First-principles data

WC predicts that Al1 In3 P1 Sb3 in Amm2 has a cell volume V (16 atoms) of 498.7 Å³.
LDA gives Nb3Sc2Zn in P4/mmm a cell volume V of 105.5 Å³ and a number of formula units Z of 1.
PBEsol gives Ca1 Cr2 Mn1 O6 in Amm2 a cell volume V (40 atoms) of 466.8 Å³.
OFR2 predicts that In2GaAlP3Bi in Cm has a cell volume V (Z = 2) of 403.8 Å³.
r²SCAN+rVV10 predicts that Ge1 Hg2 P8 Sn3 Zn2 in P-4 has a cell volume V of 367.4 Å³ and a number of formula units Z of 1.
PET-OMat-S (machine-learned potential) predicts that Al1 N4 Sc2 Y1 in Pmmm has a cell volume V (Z = 1) of 93.22 Å³ and a volume per atom of 11.65 Å³.
HSE06 gives Mn2 O8 Ti3 in R-3m a cell volume V (hexagonal axes, 39 atoms) of 457.9 Å³ and a volume per atom of 11.74 Å³.
PBE predicts that H6 Hf1 Sr1 in R-3m has a cell volume V (hexagonal axes, 24 atoms) of 202.2 Å³.
HSE06 gives Ba1 Ga1 Ge1 Pt1 Sn1 in Aem2 a cell volume V of 468.7 Å³ and a number of formula units Z of 4.
r2SCAN predicts that Mg1 Ni1 in Fd-3m has a cell volume V of 1417 Å³ and a number of atoms in the cell of 96.
PBEsol gives cerium(III) vanadium(III) oxide in Pm-3m a cell volume V (Z = 1) of 55.37 Å³ and a volume per atom of 11.07 Å³.
MACE-MPA-0+D3(BJ) (machine-learned potential) predicts that WMoSe4 in P-6m2 has a cell volume V of 122.9 Å³ and a number of formula units Z of 1.
rev-vdW-DF2 gives Lu1 Se2 Tl1 in R-3m a cell volume V (hexagonal axes) of 332.1 Å³ and a number of atoms in the cell of 12.
HSE06 predicts that Cd1 Hg2 S4 Zn1 in I-42m has a cell volume V (16 atoms) of 387.0 Å³.
r2SCAN gives C1 Ge1 Si2 in P-4m2 a cell volume V of 60.78 Å³ and a number of formula units Z of 1.
r2SCAN predicts that Al2 Ir2 La1 in I4/mmm has a cell volume V (Z = 2) of 189.1 Å³.
r²SCAN+rVV10 gives H1 I6 Ta1 in P-1 a cell volume V of 281.1 Å³ and a number of formula units Z of 1.
PBEsol predicts that Ga1 La1 Si1 in Pmmm has a cell volume V (Z = 2) of 130.3 Å³.
r2SCAN predicts that Al2 Nb1 Ni1 Ru2 in Amm2 has a cell volume V (12 atoms) of 165.2 Å³ and a volume per atom of 13.77 Å³.
PET-OMat-S (machine-learned potential) predicts that C1 Mn1 Ta1 in P-62m has a cell volume V (9 atoms) of 94.71 Å³ and a volume per atom of 10.52 Å³.
PET-OMat-S (machine-learned potential) predicts that NbB2 in R-3m has a cell volume V (hexagonal axes, 18 atoms) of 179.6 Å³.
SevenNet-0 (machine-learned potential) gives Au1 Cs4 O2 Rb1 Se1 in P4/mmm a cell volume V (Z = 1) of 342.0 Å³.
GFN1-xTB (tight binding) predicts that elemental tin in I4/mmm has a cell volume V (8 atoms) of 289.9 Å³ and a volume per atom of 36.24 Å³.
MACE-MPA-0+D3(BJ) (machine-learned potential) predicts that thortveitite-type Mg2As2O7 in C2/m has a cell volume V (22 atoms) of 265.7 Å³.